Computed values

Formula	Theory	Unit cell volume [Å³]	Number of atoms in the cell
B2 lithium fluoride	LDA	15.32	2